Computed values

a learned potential, harmonic, on a structure that the potential relaxed and DFT didn't gives Re$_{3}$SnAs$_{6}$ in Fmm2 (element: Sn) a first phononic band gap edge ratio from a machine-learned interatomic potential (upper/lower, 1 when there is no gap) of 1, a ZPE (MLIP) of 35.4 meV/atom, a MLIP vibrational entropy S$_{vib}$ at 298 K of 294 J/(mol K), a Sn phonon band center (MLIP) of 159 cm⁻¹ and a single-axis rms vibrational amplitude of tin at 298 K with a machine learning interatomic potential of 0.062 Å.
PET-MAD, harmonic, on a structure that the potential relaxed and DFT didn't gives RbPdAuCl4 in #14 a first phononic band gap edge ratio from a machine-learned interatomic potential (upper/lower, 1 when there is no gap) of 1.11, a ZPE (MLIP) of 26.8 meV/atom and a MLIP vibrational entropy S$_{vib}$ at 298 K of 295.4 J/(mol K).